Compound, Space group, Method, Result
Li2CrMn2As3, R-3m, r²SCAN, "conventional cell volume (hexagonal axes, Z = 3) 419.5 Å³; volume per atom 17.48 Å³"
InPd3Mg3, R-3m, r²SCAN, conventional cell volume (hexagonal axes) 381.2 Å³; number of formula units Z 3; volume per atom 18.15 Å³